DFT results

Task: estimate the r2SCAN meta-GGA result for AlGaSTe2 in No. 9.
Answer: volume of the conventional unit cell 587.0 Å³, number of atoms in the cell 20 and volume per atom 29.35 Å³

Task: estimate the r2SCAN+U result for CsLiNpBr5 (cesium lithium neptunium bromide) in No. 15.
Answer: volume of the conventional unit cell (32 atoms) 1259 Å³ and volume per atom 39.34 Å³

Q: What does SevenNet-0+D3(BJ) (machine-learned potential) give for B5P3Sb2 in No. 160?
A: The volume of the conventional unit cell (hexagonal axes) is 419.4 Å³ and the number of atoms in the cell is 30.

Q: What does SG4 give for the Zr-Ag-Au compound Zr6AgAu in No. 200?
A: The volume of the conventional unit cell is 163.6 Å³ and the number of atoms in the cell is 8.

Q: What does rMS-RPBEl give for InGaPBi in No. 156?
A: The volume of the conventional unit cell (4 atoms) is 116.9 Å³.

Task: estimate the r2SCAN meta-GGA result for Cd4Cu4S7Se in P3m1.
Answer: volume of the conventional unit cell 341.2 Å³ and number of formula units Z 1

Q: What does DFT (PBEsol) give for the Ta-W-Co compound Ta3W2Co in No. 65?
A: The volume of the conventional unit cell (Z = 4) is 379.1 Å³.

Task: estimate the r2SCAN meta-GGA result for CsZn4As3 (cesium zinc arsenide) in No. 123.
Answer: volume of the conventional unit cell 186.6 Å³ and number of formula units Z 1

Task: estimate the r2SCAN meta-GGA result for Dy2InGe2 (dysprosium indium germanide) in No. 127.
Answer: volume of the conventional unit cell (10 atoms) 225.1 Å³

Task: estimate the HSE06 hybrid DFT result for Cd3ZnS3Se in Pm.
Answer: volume of the conventional unit cell 198.6 Å³ and number of formula units Z 1

Q: What does PET-OMat-S (machine-learned potential) give for CuMn2BiSe4 in Cm?
A: The volume of the conventional unit cell is 428.7 Å³ and the number of atoms in the cell is 16.

Q: What does vdW-DF3-opt2 give for the V-Nb compound VNb3 in No. 123?
A: The volume of the conventional unit cell (Z = 1) is 66.70 Å³.

Q: What does r2SCAN meta-GGA give for the Pr-Y-Ga compound Pr8YGa in No. 164?
A: The volume of the conventional unit cell is 353.6 Å³ and the number of formula units Z is 1.

Task: estimate the r2SCAN meta-GGA result for the La-Y-Sc-Pt compound LaYSc2Pt4 in No. 123.
Answer: volume of the conventional unit cell 161.8 Å³ and number of formula units Z 1

Q: What does DFT-LDA give for Ge5S3Te2 in No. 71?
A: The volume of the conventional unit cell is 426.4 Å³ and the number of formula units Z is 2.

Task: estimate the BLYP result for Rh3GaC (rhodium gallium carbide) in No. 221.
Answer: volume of the conventional unit cell 70.30 Å³ and number of formula units Z 1

Q: What does r2SCAN+rVV10 give for CuInAlTe4 in I-4?
A: The volume of the conventional unit cell is 428.3 Å³ and the number of atoms in the cell is 14.

Task: estimate the r2SCAN meta-GGA result for YRhZnSi (yttrium rhodium zinc silicide) in No. 63.
Answer: volume of the conventional unit cell (16 atoms) 284.2 Å³

Q: What does rev-vdW-DF2 give for ScB3N4 in No. 25?
A: The volume of the conventional unit cell is 84.96 Å³, the number of atoms in the cell is 8 and the volume per atom is 10.62 Å³.

Q: What does PET-OMat-S (machine-learned potential) give for NbPdSi (niobium palladium silicide) in No. 62?
A: The volume of the conventional unit cell (12 atoms) is 183.7 Å³.

Task: estimate the BLYP result for ZrOHCl in No. 25.
Answer: volume of the conventional unit cell 60.68 Å³ and number of atoms in the cell 4

Task: estimate the r2SCAN meta-GGA result for the Au-Zn-In compound Au5ZnIn in No. 63.
Answer: volume of the conventional unit cell (28 atoms) 507.9 Å³

Task: estimate the r2SCAN meta-GGA result for MgCoSb (magnesium cobalt antimonide) in No. 216.
Answer: volume of the conventional unit cell 219.1 Å³, number of formula units Z 4 and volume per atom 18.26 Å³

Task: estimate the r2SCAN meta-GGA result for CsSm2AgSe4 (cesium samarium silver selenide) in No. 63.
Answer: volume of the conventional unit cell 951.4 Å³ and number of atoms in the cell 32

Q: What does HSE06 hybrid DFT give for KRhF6 (potassium rhodium fluoride) in No. 148?
A: The volume of the conventional unit cell (hexagonal axes) is 378.1 Å³, the number of atoms in the cell is 24 and the volume per atom is 15.75 Å³.

Q: What does HSE06 hybrid DFT give for CsClO4 in No. 141?
A: The volume of the conventional unit cell (24 atoms) is 468.0 Å³.

Task: estimate the SevenNet-0+D3(BJ) (machine-learned potential) result for C26H26S2 in P-1 (remark: doubtful: it relaxed to a cell whose proportions differ from the given one's by over 8%).
Answer: volume of the conventional unit cell (54 atoms) 477.8 Å³

Q: What does r2SCAN meta-GGA give for Ca9In3O2 (calcium indium oxide) in No. 12?
A: The volume of the conventional unit cell is 721.3 Å³ and the number of atoms in the cell is 28.

Q: What does rVV10 give for NOCl in Pnma?
A: The volume of the conventional unit cell is 213.4 Å³, the number of atoms in the cell is 12 and the volume per atom is 17.78 Å³.

Q: What does PW91 give for Al3NP2 in No. 119?
A: The volume of the conventional unit cell is 204.6 Å³ and the number of formula units Z is 2.

Task: estimate the MACE-MPA-0 (machine-learned potential) result for TlInRuH6 (thallium indium ruthenium hydride) in No. 149.
Answer: volume of the conventional unit cell (9 atoms) 116.1 Å³

Q: What does r2SCAN meta-GGA give for B1 GdN?
A: The volume of the conventional unit cell (8 atoms) is 123.0 Å³.